Calculated properties

Sn12PoS23 (space group P1) | HSE06+D3 | enthalpy of formation -0.4 eV/atom
ordered Si0.75Sn0.25 (space group Pm-3m) | RPA@r2SCAN | enthalpy of formation 0.8 eV/atom
Sc2ZrZn (space group P4/mmm) | r²SCAN | enthalpy of formation -0.2 eV/atom
La2Cu2CSi2 (space group C2/m) | PET-OMat-S (machine-learned potential) | enthalpy of formation -0.3 eV/atom
Na2AgPS4 (space group Pmn21) | r²SCAN | enthalpy of formation -0.8 eV/atom
LiAgBaF6 (space group P312) | r²SCAN | enthalpy of formation -2.6 eV/atom
Zn2MoO4(Se0.7Te0.3O3) (space group P21), random alloy | r²SCAN | enthalpy of formation -1.6 eV/atom
NiCuAl (space group Imm2) | optPBE-vdW | enthalpy of formation -0.3 eV/atom
Ba2Pd3Au (space group R-3m) | r²SCAN | enthalpy of formation -0.7 eV/atom
PbTe0.486S0.514 (space group Fm-3m), random alloy | r2SCAN+rVV10 | enthalpy of formation -0.5 eV/atom
NdCoH6 (space group R-3m) | r²SCAN | enthalpy of formation -0.4 eV/atom
HfCo (space group Pm-3m) | r²SCAN | enthalpy of formation -0.3 eV/atom
NiCo2In3 (space group P4/mmm) | rVV10 | enthalpy of formation 0.1 eV/atom
Ba2AgAuIn (space group Pmmm), 1 + 1 superlattice | PBEsol | enthalpy of formation -0.5 eV/atom
NaBe4P3 (space group R-3m) | RPA@r2SCAN | enthalpy of formation -0.5 eV/atom
Y4Ag2AuGa (space group R-3m) | r²SCAN | enthalpy of formation -0.6 eV/atom
CuNbTe2 (space group P21/m) | r²SCAN | enthalpy of formation -0.4 eV/atom
La5ZnGa4 (space group P4/mmm) | r²SCAN | enthalpy of formation -0.6 eV/atom
Cs2ZnF4 (space group I4/mmm) | r²SCAN | enthalpy of formation -2.9 eV/atom
Zr2CuSb (space group P21/m) | r²SCAN | enthalpy of formation -0.6 eV/atom
C8H12Cl6N4O2Re (space group P21/c) | r2SCAN+rVV10 | enthalpy of formation -0.4 eV/atom
PbSbO2Br (space group P21/m) | LDA | enthalpy of formation -1.3 eV/atom
rhombohedral BiAlO3 | LDA | enthalpy of formation -2.5 eV/atom
MgCu2-type ZrV2 | RPBE | enthalpy of formation 0.0 eV/atom
Sc8Ta8N16H (space group P-6m2), no spin | r²SCAN | enthalpy of formation -1.8 eV/atom
HfMoS4 (space group C2/c) | LDA (remark: doubtful: it includes the strain energy of another functional's geometry) | enthalpy of formation -1.2 eV/atom
BaAg7Al (space group Imm2) | r²SCAN | enthalpy of formation -0.1 eV/atom
Sn6Te5Se (space group C2/m) | r2SCAN+rVV10 | enthalpy of formation -0.3 eV/atom
Y2RhGe3 (space group Pmm2) | r²SCAN | enthalpy of formation -0.8 eV/atom
CeCo2P2 (space group P4/nmm) | r²SCAN | enthalpy of formation -1.0 eV/atom
Hf2CAs (space group P63/mmc) | rev-vdW-DF2 | enthalpy of formation -1.1 eV/atom
TlCaF5·H2O (space group Cm) | r2SCAN+rVV10 | enthalpy of formation -2.4 eV/atom